Computed values

formula, space group, theory, remark, result
ZnSiF6, R-3, HSE06, -, "unit cell volume (hexagonal axes, Z = 3) 282.8 Å³"
Mg6PdCd2, P-62m, r2SCAN, -, unit cell volume 182.9 Å³; number of formula units Z 1
BMnY, "P4/nmm, no. 129", r2SCAN+rVV10, -, unit cell volume 99.42 Å³; number of atoms in the cell 6
PdRu8, I4/mmm, r2SCAN+SOC, -, unit cell volume 246.4 Å³; number of atoms in the cell 18
AlGaZn₂, "C2/m, no. 12", r2SCAN, -, unit cell volume 123.8 Å³; number of atoms in the cell 8
Cd₂InLi₂Pd₂Sn, "P4̄m2, no. 115", r2SCAN, -, unit cell volume (8 atoms) 138.5 Å³
MgSb₄Te₇, "P3̄m1, no. 164", r2SCAN, -, unit cell volume (Z = 1) 395.9 Å³
BrGaI, "C2/m, no. 12", vdW-DF-cx, -, unit cell volume (12 atoms) 439.3 Å³
MnPtNi2, Cmmm, MACE-MPA-0 (machine-learned potential), not the ground state, unit cell volume 103.9 Å³; number of formula units Z 2
hexagonal close-packed elemental ruthenium, -, GFN1-xTB (tight binding), -, unit cell volume (2 atoms) 28.14 Å³
Sr2VN3, C2/c, r2SCAN, -, unit cell volume 770.4 Å³; number of formula units Z 8
InPRu₂, "Cmcm, no. 63", r2SCAN, -, unit cell volume (16 atoms) 245.4 Å³
Al₃SiTi₂, "Pm, no. 6", MACE-MPA-0 (machine-learned potential), -, unit cell volume (6 atoms) 92.36 Å³
GaSbTe3, Cc, PBE, -, unit cell volume 720.4 Å³; number of formula units Z 4; volume per atom 36.02 Å³
Pb4TeS3, Pm-3m, PBEsol, -, unit cell volume 223.5 Å³; number of formula units Z 1; volume per atom 27.94 Å³
Pb3SrO4, Cmmm, PBEsol, -, unit cell volume (16 atoms) 275.8 Å³